Computed values

compound & space group & theory & result & observed \\
\hline
lutetium yttrium scandium oxide LuYSc2O6 & Pmn2_1 & r²SCAN & density 6.19 g/cm³; energy above competing phases 30 meV/atom; cohesive energy 7.19 eV/atom & - \\
iron fluoride FeF3 & C2 & r²SCAN+U & density 3.75 g/cm³; energy above competing phases 127 meV/atom & FeF3 (D0_12, R-3c): density = 3.52 g/cm³ \\
sodium lanthanum cobalt boride NaLaCo4B4 & P4/mmm & r²SCAN & density 5.67 g/cm³; energy above competing phases 128 meV/atom; cohesive energy 5.08 eV/atom; states at Fermi level 0.22 per eV per atom & - \\
Li2ThHg & Fm-3m & r²SCAN & density 9.11 g/cm³; cohesive energy 2.43 eV/atom; states at Fermi level 0.243 per eV per atom & - \\
InGaS2 & I4/mcm & rev-vdW-DF2 & density 4.48 g/cm³ & - \\
MgF2·5H2O & Pbcn & r²SCAN+D3 & density 1.72 g/cm³ & - \\
MoZn9 & R-3m & GGA-PBEsol & density 8.08 g/cm³; states at Fermi level 0.25 per eV per atom & - \\
ordered Hg0.5Cd0.5S & P3m1 & GGA-PBEsol & density 6.228 g/cm³; mean distance to the nearest neighbour 2.534 Å; lattice constant a 4.149 Å; lattice constant c 6.746 Å; mean distance from the Cd site to its 4 nearest neighbours 2.530 Å & - \\